Formula & Symmetry & Theory & Result \\
\hline
A15 V$_3$Ge & Pm$\bar{3}$n & GGA-PBE & volume of the unit cell 108.2 Å³; number of atoms in the cell 8 \\
Sc3S4 & C2/m & r²SCAN & volume of the conventional unit cell 287.8 Å³; number of atoms in the cell 14 \\
ZrTa$_2$MoS$_8$ & Pmm2 & r2SCAN+rVV10 & cell volume V (Z = 1) 240.2 Å³ \\
Ni$_2$CuZn & I4/mmm & r2SCAN+rVV10 & unit cell volume 177.1 Å³; number of atoms in the cell 16; volume per atom 11.07 Å³ \\
BaNiAlSi$_2$ & R$\bar{3}$m & r²SCAN & unit-cell volume (hexagonal axes) 603.3 Å³; number of atoms in the cell 30 \\
CeRh$_3$ & Pm$\bar{3}$m & revTPSS & volume of the unit cell 64.24 Å³; number of atoms in the cell 4 \\
Sn6S2SeTe3 & Pmmm & r²SCAN & cell volume (Z = 1) 349.7 Å³; volume per atom 29.14 Å³ \\
V2MoO7 & Cc & r2SCAN+U+rVV10 & cell volume (Z = 4) 420.8 Å³; volume per atom 10.52 Å³ \\
NaYPt6Ag2B2 & P6/mmm & r²SCAN & cell volume (12 atoms) 199.0 Å³; volume per atom 16.58 Å³ \\
GdCo5P3 & Pnma & r²SCAN & cell volume (Z = 4) 437.8 Å³; volume per atom 12.16 Å³ \\
Rb$_4$Sr$_2$Sb$_2$O & I4/mmm & r2SCAN+rVV10 & unit-cell volume (Z = 2) 576.7 Å³ \\
Ba$_3$GaO$_5$ & I4/mcm & r²SCAN & unit cell volume (36 atoms) 618.7 Å³ \\
BrCl$_5$InLiNa$_2$ & P1, triclinic & r²SCAN & cell volume V 258.3 Å³; number of formula units Z 1; volume per atom 25.83 Å³ \\
LaNi$_2$Sb$_2$ & C2/m & r²SCAN & cell volume V 205.9 Å³; number of atoms in the cell 10 \\
HfCo2In & Fm-3m & GGA-PBEsol & unit cell volume 233.4 Å³; number of formula units Z 4; volume per atom 14.59 Å³ \\
KYTe$_2$ & P$\bar{3}$m1 & r²SCAN & unit-cell volume 144.7 Å³; number of formula units Z 1 \\